At the DFT-r2SCAN level, Heusler ZrPd₂Al (Fm3̄m) (under biaxial strain of +1% in the (001) plane) shows a lowest Γ-point phonon frequency excluding acoustic modes (imaginary reported as negative) of 62.71 cm⁻¹.
At the OFR2 level, Li₂CrCl₄ (C2/m) shows a net spin moment of 0.00 Bohr magnetons per atom.
At the DFT-r2SCAN level, the (100) surface of Pt2RhO6 (P42/mnm) shows an E_surf of 1.82 J m-2.
According to r2SCAN+rVV10, RbHg₂RuBr₈ (P1̄) has a volume of 30.4 Å³ per atom.
According to r2SCAN+rVV10, SrCaMnSe3 (Cmcm) has a closest Mn–Se contact distance of 2.48 Å, a closest Ca–Se contact distance of 2.94 Å and a closest Sr–Se contact distance of 3.16 Å.
According to DFT-HSE06, HfPdZn₄(101) (P4/mmm) (11.5 Å thick) (remark: doubtful: it includes the strain energy of another functional's geometry) has an E_surf of 1.49 J m-2.
At the DFT-PBEsol level, MgAgGaSe3 (Cm) (remark: doubtful: the gap is so narrow that the bands may be inverted) shows an electron band mass of 0.08 m_e.
According to DFT-r2SCAN, a freestanding sheet of MoNCl₃ (P1̄) (1L) has an E_vac − E_CBM of 6.05 eV.
According to r2SCAN+U shifted to the HSE06 gap, Ba₂FeF₆ (Cmce) has a long-wavelength limit of the optical refractive index n∞ of 1.52, an electronic contribution to the dielectric constant of 2.30, a refractive index at 589 nm of 1.53, a Δn(λ → ∞) of 0.010, a Δn at 589 nm of 0.012 and a reciprocal dispersive power of 68.
According to HSE06+SOC, the AlP/AlₓGa₁₋ₓP (x = 0.8125) heterojunction, (001) orientation, at the in-plane lattice constant of Al₀.₈₁₂₅Ga₀.₁₈₇₅P has a conduction band offset of the second layer with respect to the first layer of 0.112 eV, a valence band offset of the first layer with respect to the second layer of -0.109 eV, a calculated bandgap of the first layer of 2.242 eV and a calculated bandgap of the second layer of 2.245 eV.
According to HSE06+SOC, holes in BaTa6O16 (Amm2) has a thermoelectric power at room temperature and a carrier density of 1e+18 cm⁻³ of 629 uV/K, a thermoelectric power at room temperature and a carrier density of 1e+19 cm⁻³ of 431 uV/K, a thermoelectric power at room temperature and a carrier density of 1e+20 cm⁻³ of 235 uV/K and a thermoelectric power at room temperature and a carrier density of 1e+21 cm⁻³ of 60 uV/K.
At the DFT-r2SCAN level, Ba₂Sr₃Zn₂ (Cmmm) shows a volume of 42.8 Å³ per atom.
According to DFT-r2SCAN, LaFeRhGe2 (I-4m2) has a paramagnetic Curie temperature θp of -467 K.
At the rigid-ion Morse (force field) level, Ca3Al2O6 (I4/mmm) shows a lowest Γ-point phonon frequency excluding acoustic modes (imaginary reported as negative) of 112.2 cm⁻¹.
At the DFT-r2SCAN level, monoclinic NbTe₂ (under biaxial strain of -1.5% in the (100) plane) shows a density of states within about 0.2 eV of the Fermi energy of 0.410 states/eV per atom.
At the DFT-r2SCAN level, Sc₃Pd₇ (C2/m) shows a stiffness matrix element C11 of 222 GPa, a stiffness matrix element C12 of 128 GPa, a stiffness matrix element C13 of 91.9 GPa, a stiffness matrix element C22 of 207 GPa, a stiffness matrix element C23 of 119 GPa and a stiffness matrix element C33 of 242 GPa.